Simulation summary

According to DFT (r2SCAN), Ti2CuAl in P4/mmm, No. 123 has a σ_abs/V for a small spherical nanoparticle in water at λ = 400–700 nm of 17 μm²/μm³ and a σ_abs/V for a small spherical nanoparticle in water at λ = 700–1350 nm of 7.0 μm²/μm³.

At the DFT-PBEsol level, InGa4P2As3 in R3m, No. 160 ((0001) in-plane biaxial strain of -1.2%) shows a frequency of the lowest Γ-point optical mode (negative values denote imaginary frequencies) of 40.67 cm⁻¹.

According to DFT (r2SCAN), SrAcB12 in Fm-3m, No. 225 has a plasma energy of 4.25 eV, a root-mean-square Fermi velocity of 10.2 ×10⁵ m/s and a ρλ of 27.9 ×10⁻¹⁶ Ω m².

According to MACE-MPA-0 (machine-learned potential), ScMn2Si2 in I4/mmm, No. 139 has a bulk modulus B_0 of 114 GPa.